1. monoclinic tantalum tetrachloride (space group #12), at 300 K: r²SCAN+rVV10 median speed (heat carriers along the worst direction) 1.0 km/s, median lifetime (heat carriers along the worst direction) 11 ps